{"formula": "triclinic C₁₄H₁₃NO₆", "sg": "P-1", "xc": "r2SCAN+rVV10 shifted to the HSE06 gap", "static refractive index n(0)": 1.80, "high-frequency relative permittivity": 3.25, "n at 589 nm": 1.89, "birefringence in the long-wavelength limit": 0.376, "birefringence at 589 nm": 0.376, "energy at which direct absorption first reaches 1 per micrometre [eV]": 2.48}
{"formula": "amorphous Ti0.6Y0.4O1.8 on GaN", "xc": "r²SCAN", "remark": "a learned potential made the glass", "volumetric mass density of the gate dielectric [g/cm³]": 4.267, "ion-clamped dielectric constant of the insulator": 4.415}
{"formula": "rhombohedral B₄P₂AsSb(11-20) surface", "sg": "R3m", "case": "5.1 Å thick", "xc": "r²SCAN", "γ_surf [J m-2]": 1.5}
{"formula": "cubic IrRhZrHf", "sg": "F-43m", "xc": "r²SCAN", "density of states at the Fermi energy including spin-orbit interaction [per eV per atom]": 0.85, "SOC-corrected cohesive energy [eV/atom]": 6.71}